DFT results

crystal, space group, method, result
TaZr3C, Pm-3m, PBEsol, lowest ω_opt(Γ) (< 0 if imaginary) 121.9 cm-1
VMn2F6, P42/mnm, HSE06, computed E_gap 3.0 eV
Zn3Au4, R-3, r2SCAN, real permittivity ε′ at 633 nm -13; ε″(633 nm) 7.1
InGa4P2As3, R3m, PBEsol, lowest ω_opt(Γ) (< 0 if imaginary) 41.05 cm-1; lattice thermal conductivity (κxx + κyy + κzz)/3 at 300 K 23.43 W/(m K); κ_lat ⊥ c at 300 K 26.45 W/(m K); average lattice thermal conductivity of the isotopically pure crystal at 300 K 23.78 W/(m K)